## rhombohedral Ti2AsTe2 (R-3m), compare: mixture
RPBE results
bandgap computed using the RPBE functional: 0.00 eV